compound  space group  theory  result
MoNi  R-3m  r²SCAN+rVV10  cell volume (hexagonal axes, 6 atoms) 78.68 Å³
Cs2AuF  R-3m, #166  SevenNet-l3i5 (machine-learned potential)  unit cell volume (hexagonal axes, Z = 3) 467.6 Å³; volume per atom 38.97 Å³
CoB  Pnma  HISS  unit cell volume (Z = 4) 58.17 Å³
HfZr2W3N6  P3, #143  GGA-PBEsol  cell volume V (12 atoms) 137.6 Å³
SnGe3O8  R-3, #148  SOGGA  volume of the conventional unit cell (hexagonal axes) 333.0 Å³; number of formula units Z 3; volume per atom 9.251 Å³
βII-lithium zinc silicate  -  r²SCAN+U  cell volume V 161.0 Å³; number of atoms in the cell 16
Li4SbNbO6  C2, #5  MACE-MPA-0 (machine-learned potential)  cell volume V 259.8 Å³; number of atoms in the cell 24
BaSrHf2O6  P4/mmm, #123  PBE+D3(BJ)-ATM  unit-cell volume (10 atoms) 143.8 Å³